Task: estimate the Ziman's formula (on r2SCAN's electron-phonon coupling, with PBEsol's spin-orbit correction) result for HfTiGe4 (space group F222) (spin-orbit: if heavy).
Answer: phonon-limited TCR at 300 K (r2SCAN, including any SOC correction) 0.366 % per K

Q: What does Ziman's formula (on r2SCAN's electron-phonon coupling, with PBEsol's spin-orbit correction) give for CrSi2-type TaGe$_2$?
A: The phonon-limited TCR at 300 K (r2SCAN, including any SOC correction) is 0.361 % per K.